DFT results

r2SCAN predicts that In2AlN2 in P1, triclinic has a cell volume (Z = 16) of 1241 Å³ and a volume per atom of 15.51 Å³.